Computed values

Ga4GeSb2Te (I-42m), N on Te's site, in the growth that favours it most / r2SCAN+rVV10 with HSE06 band edges / defect formation enthalpy with the Fermi energy at midgap 2.32 eV
Sc5O5N (Cm) / Meep, on r2SCAN / ER of the wire-grid polarizer (WGP) at 193 nm 20.9 dB / WGP transmittance at 193 nm 31 %
C2H4FNS (P-1) / r2SCAN+D3(BJ) (remark: doubtful) / cell length a 5.032 Å / cell parameter along the c axis 7.446 Å
C19H12O2S2 (C2/c) / r2SCAN+rVV10 / effective mass of holes at 7° to the c-axis 5.6 m₀ / effective hole mass along a direction tilted 7° from the normal to the b–c plane 6.5 m₀ / hole mass along the b-axis 8.9 m₀
lanthanum vanadium oxide LaV3O9 (C2221), valence-band holes / HSE06 with spin–orbit coupling / maximum power factor divided by relaxation time at room temperature 13 ×10¹⁰ W/(m K² s) / maximum power factor divided by relaxation time at 600 K 18 ×10¹⁰ W/(m K² s) / maximum power factor divided by relaxation time at 900 K 18 ×10¹⁰ W/(m K² s)
FeI2F2 (Cmmm) / r2SCAN+U+rVV10 / free-carrier plasma frequency 4.16 eV / rms electron group velocity at EF 11.6 ×10⁵ m/s / ρλ 32.8 ×10⁻¹⁶ Ω m² / ωp,min 0.17 eV / largest principal value of ωp 7.20 eV / ρλ product along the best axis 11.0 ×10⁻¹⁶ Ω m²
BaLa2Mg2In2 intermetallic (R-3m) / r²SCAN / abs. cross section per particle volume (small sphere in water, 400–700 nm) 19 μm²/μm³ / abs. cross section per particle volume (small sphere in water, 700–1350 nm) 3.9 μm²/μm³
NdAlO3 (R-3c) / r²SCAN / Fröhlich coupling constant α for electrons 2.59 / polaron binding energy E_pol (electron) 189 meV / m*_pol (electron) 1.6 m₀ / effective longitudinal optical phonon frequency 70 meV